Calculated properties

formula & functional & direct exciton binding energy including phonon screening [eV] & phonon-screened direct exciton radius [Å] \\
\hline
tetragonal zircon BiO$_4$V & Pollmann-Büttner model on r2SCAN+D4, with the ions' screening & 0.0630 & 5.2 \\